Formula  Symmetry  System  Method  Remark  Result
Pb2Zn3(PO4)2(TeO3)2  #14  -  DFT (r2SCAN)  -  mean Bader charge on lead atoms 1.52 e; mean Bader charge on zinc atoms 1.40 e; mean Bader charge on phosphorus atoms 3.86 e; mean Bader charge on tellurium atoms 2.38 e; mean Bader charge on oxygen atoms -1.41 e
AgCrI4  #12  -  r2SCAN+U+rVV10  -  local magnetic moment on Cr 3.29 μB
ScSiSe3  #148  chlorine on the selenium site (ClSe)  hybrid DFT (HSE06)  further charges may be stable  (1+/1-) charge transition level above the VBM 1.87 eV; (1+/1-) charge transition level below the CBM 0.16 eV
VRh2  #69  -  DFT (PBEsol)  doubtful: it relaxed to a cell whose proportions differ from the given one's by over 8%  D(E) averaged from about 0.4 eV below to about 0.4 eV above E_F 1.159 states/eV per atom
CuAu(101)/CuAl2-type Ni2B(101) stack  -  -  r2SCAN+rVV10  -  interfacial cleavage energy 3.28 J/m2; work of adhesion (capped at twice the metal surface energy) 2.81 J/m2; θ_c 0 degrees; interface distance d_int 1.71 Å
Bi3OsO8  #2  -  DFT (r2SCAN)  -  formation energy -1.22 eV atom⁻¹
Fe2RhPt8  #12  -  DFT (r2SCAN)  -  Bader volume averaged over Fe sites 9.5 Å^3; Bader volume averaged over Rh sites 13.7 Å^3; Bader volume averaged over Pt sites 16.2 Å^3
CuPdTeO6  #15  -  r2SCAN+U  -  Cu 3d orbital occupancy per atom 9.1; VBM-referenced center of mass of the occupied Cu 3d partial DOS -3.88 eV; Pd 4d orbital occupancy per atom 7.8; VBM-referenced center of mass of the occupied Pd 4d partial DOS -3.94 eV; Te 5s orbital occupancy per atom 0.7; VBM-referenced center of mass of the occupied Te 5s partial DOS -9.85 eV
SrIr12B6  #166  -  DFT (r2SCAN)  -  calculated band gap E_g 0.00 eV
Zn2Ni3O8  #186  -  r2SCAN+U  -  Zn RMS displacement per axis at 0 K 0.040 Å; Ni RMS displacement per axis at 0 K 0.033 Å; O RMS displacement per axis at 0 K 0.051 Å
Y2ErAuZn2  P-3m1  -  HSE12  -  D(E) averaged from about 0.2 eV below to about 0.2 eV above E_F 0.533 states/eV per atom; spin polarization around the Fermi energy 0.26 %; largest single-site spin moment (m_max) 3.065 μB
SrAg3Ge  #107  -  DFT (r2SCAN)  -  optical reflectivity R at 450 nm 59 %; optical reflectivity R at 550 nm 61 %; optical reflectivity R at 633 nm 54 %; optical reflectivity R at 650 nm 53 %
Fe14CoGe  #65  -  r2SCAN with spin–orbit coupling  -  total spin magnetisation (μ₀M_spin) 2.38 T
HoMnSn2  #11  -  DFT (r2SCAN)  4f levels left out  calculated band gap E_g 0.00 eV
Ti2V3C5  R-3m  spin-orbit: if heavy  r2SCAN with the coupling to phonons  -  Sommerfeld coefficient γ (r2SCAN, SOC-corrected where applicable) 15.18 mJ/(mol K²)
Hf3V2Ge3  #193  -  DFT (r2SCAN)  -  Fermi-level DOS projected onto Hf 5d orbitals (per eV per Hf atom) 0.49; Fermi-level DOS projected onto V 3d orbitals (per eV per V atom) 0.64; Fermi-level DOS projected onto Ge 4s orbitals (per eV per Ge atom) 0.005; Fermi-level DOS projected onto Ge 4p orbitals (per eV per Ge atom) 0.056
ScAl3N4(010) [Cm] [wurtzite (11-20)] with a NdZn(110) [Pm-3m] overlayer  -  -  r2SCAN+rVV10  this method failed a lab check: work of separation  work of separation (WoS) 1.62 J/m2
Sr2CN2H2  #164  -  GLLB-SC  -  average electron effective mass 0.89 m₀
Si5Ge3Sn2  #44  neutral germanium on the tin site (GeSn) (next to 2 Ge and 2 Si), relative to the pure elements, supercell of 30 atoms  r2SCAN-L  doubtful: it includes the strain energy of another functional's geometry  formation energy E_f -0.29 eV
Ag4Zn5  #139  -  DFT (r2SCAN)  -  superconducting energy gap 0.029 meV; London penetration length 26 nm; superconducting coherence length 7200 nm; phonon-enhanced Sommerfeld coefficient 7.4 mJ/(K² mol of formula units); N(E_F) for both spins 0.25 per eV per atom; unscreened plasma energy ħω_pl 9.0 eV
ZrCo3B  Pm-3m  -  DFT (LDA)  -  calculated band gap E_g 0.00 eV
LaZn3Sb3  #194  -  r2SCAN+rVV10  -  E_above_hull 39 meV per atom; energy of cohesion 2.98 eV atom⁻¹; crystallographic density D_x 6.16 g/cm^3; ΔH_f (incl. SOC) -0.457 eV atom⁻¹
wurtzite zinc oxide  #186  carbon on the oxygen site (CO)  r2SCAN with HSE06 band edges  -  (4+/3+) charge transition level above the VBM 0.43 eV; (4+/3+) charge transition level below the CBM 2.09 eV; (1+/0) charge transition level above the VBM 1.35 eV; (1+/0) charge transition level below the CBM 1.18 eV; (0/1-) charge transition level above the VBM 2.21 eV; (0/1-) charge transition level below the CBM 0.32 eV
Rb2CdInBr5  Cmc21  -  r2SCAN+rVV10  -  Bader volume averaged over Rb sites 28.8 Å^3; Bader volume averaged over Cd sites 17.7 Å^3; Bader volume averaged over In sites 34.2 Å^3; Bader volume averaged over Br sites 40.0 Å^3
AsS2  #2  CB electrons  r2SCAN with spin–orbit coupling  -  absolute Seebeck coefficient S(T = 900 K) at doping level N = 1e+18 cm⁻³ -750 μV K⁻¹; absolute Seebeck coefficient S(T = 900 K) at doping level N = 1e+19 cm⁻³ -552 μV K⁻¹; absolute Seebeck coefficient S(T = 900 K) at doping level N = 1e+20 cm⁻³ -355 μV K⁻¹; absolute Seebeck coefficient S(T = 900 K) at doping level N = 1e+21 cm⁻³ -168 μV K⁻¹
Pm-3m CoAl(100) on Pmn21 Cu2HgSiS4(010)  -  -  r2SCAN+rVV10  this method failed a lab check: work of separation  work of separation (WoS) 2.84 J/m2
SrPd2Al3  Cmcm  -  DFT (r2SCAN)  -  plasma frequency ω_p 3.89 eV; v_F,rms 5.17 ×10⁵ m/s; λ × ρ_0 18.6 ×10⁻¹⁶ Ω m²; lowest free-carrier plasma energy 3.84 eV; largest principal value of ω_p 3.95 eV; product of resistivity and electron mean free path along the most favourable axis 16.4 ×10⁻¹⁶ Ω m²
Ra2MgNpO6  #225  -  r2SCAN+U  -  Np-site μ_spin magnitude (incl. SOC) 0.98 μB
ZrAu6In  #25  -  DFT (r2SCAN)  -  optical reflectivity R at 450 nm 55 %; optical reflectivity R at 550 nm 55 %; optical reflectivity R at 633 nm 58 %; optical reflectivity R at 650 nm 58 %
Sc3Fe4Ge2Si2  #71  -  DFT (r2SCAN)  -  Fermi-level DOS projected onto Sc 3d orbitals (per eV per Sc atom) 0.70; Fermi-level DOS projected onto Fe 3d orbitals (per eV per Fe atom) 0.88; Fermi-level DOS projected onto Ge 4s orbitals (per eV per Ge atom) 0.011; Fermi-level DOS projected onto Ge 4p orbitals (per eV per Ge atom) 0.15; Fermi-level DOS projected onto Si 3p orbitals (per eV per Si atom) 0.17
uranium(IV) phosphite (U(HPO3)2)  #164  -  r2SCAN+rVV10  -  electric field gradient V_zz at H 1.72 ×10²¹ V/m²; quadrupole asymmetry parameter for hydrogen 0.00; magnitude of the H quadrupole coupling constant 0.119 MHz; highest-frequency H NQR line 0.089 MHz; electric field gradient V_zz at P -2.64 ×10²¹ V/m²; quadrupole asymmetry parameter for phosphorus 0.11
Sr2RhPdGa4  Amm2  -  DFT (r2SCAN)  -  elastic tensor component C44 19.3 GPa; elastic tensor component C55 25.1 GPa; elastic tensor component C66 48.5 GPa